Calculations on Rb$_2$Tl(BF$_4$)$_3$ (#44) with PBE yield a cell volume V of 655.9 Å³ and a number of atoms in the cell of 36. With PBE+D3(BJ), we obtain for In$_6$Ga$_2$Te$_3$Se$_5$ (#6) a cell volume V (16 atoms) of 481.3 Å³. Calculations on Hf3NiRh2Ga2Al (Amm2) with r2SCAN yield a cell volume V of 291.2 Å³, a number of atoms in the cell of 18 and a volume per atom of 16.18 Å³. Calculations on barium copper sulfide fluoride (#129) with PBEsol yield a cell volume V (8 atoms) of 145.9 Å³. Calculations on Hf3Ti3In2 (C222) with PBEsol yield a cell volume V of 309.3 Å³ and a number of atoms in the cell of 16. Calculations on BaLa$_5$Sb$_2$Te$_4$ (#123) with r²SCAN+rVV10 yield a cell volume V of 424.1 Å³, a number of atoms in the cell of 12 and a volume per atom of 35.34 Å³. With MACE-MPA-0 (machine-learned potential), we obtain for CrNi$_5$P (#123) a cell volume V (7 atoms) of 80.99 Å³ and a volume per atom of 11.57 Å³. With PBEsol, we obtain for AlGa$_3$S$_4$ (#5) a cell volume V of 328.9 Å³, a number of formula units Z of 2 and a volume per atom of 20.56 Å³.